chromium vanadate (CrVO4) [Cmmm] by MACE-MPA-0 (machine-learned potential) => unit-cell volume 122.8 Å³, number of atoms in the cell 12, volume per atom 10.23 Å³
Ba2GePd [R3m] by PET-MAD-S 1.6 (machine-learned potential) => unit-cell volume (hexagonal axes) 471.5 Å³, number of atoms in the cell 12, volume per atom 39.30 Å³
Cd2Pt [Fm-3m] by r2SCAN => unit-cell volume (12 atoms) 259.7 Å³
Zn2SeTe [P3m1] by PBEsol+D3 => unit-cell volume (4 atoms) 101.0 Å³, volume per atom 25.25 Å³
W3HfSe6Te2 [Pmm2] by PBE+D3(BJ) => unit-cell volume (12 atoms) 262.0 Å³
O16Sn7Ti [Immm] by r2SCAN => unit-cell volume (48 atoms) 570.2 Å³
Mn4TaZr [R3m] by r2SCAN => unit-cell volume (hexagonal axes) 277.4 Å³, number of atoms in the cell 18
Cu2C2N2SeS [P3m1] by vdW-DF3-opt1 => unit-cell volume 285.9 Å³, number of formula units Z 2
Mo2NbW [P4/mmm] by r2SCAN => unit-cell volume (Z = 1) 64.76 Å³
Ag2Co4TaTi [P-4m2] by LDA => unit-cell volume (Z = 1) 100.2 Å³
stannite-type Cu2HgSnTe4 by r2SCAN => unit-cell volume (16 atoms) 484.3 Å³
PbSr4Te5 [I4/mmm] by r²SCAN+rVV10 => unit-cell volume (Z = 2) 730.2 Å³